First-principles data

Crystal	Symmetry	Functional	E_form [eV atom⁻¹]
Mo6TiV2	C2/m	DFT (r2SCAN)	-0.1
KLa2TaS4O2	P-1	vdW-DF2	-2.4
Cd2Hg2Se5Zn	Imm2	DFT (r2SCAN)	-0.6
MoO5Zr	C222_1	r2SCAN+rVV10	-2.8
VRe8	I4/mmm	PET-OMAD-S (machine-learned potential)	0.2
Cl4NaOSb	C2/m	DFT (LDA)	-1.3
GaNbO6W	P4/nmm	DFT (r2SCAN)	-2.2
A15 GaNb3	-	DFT (r2SCAN)	-0.2
O5SrTeTi	P2_1/m	DFT (r2SCAN)	-2.5
Al3LaSc2	P4/mmm	rMS-RPBEl	-0.4
FeIn2Se4	I-42m	r2SCAN+rVV10	-0.6
IrPd3Y2	R-3m	r2SCAN+rVV10	-0.8
Sr8Ag2Al	Cm	DFT (r2SCAN)	-0.1
Cs2HfS4	Cmcm	r2SCAN+rVV10	-1.5
MgO6PtSr2	R-3	DFT (r2SCAN)	-2.1
Hf4ZrFe5	P4/mmm	MACE-MPA-0 (machine-learned potential)	-0.3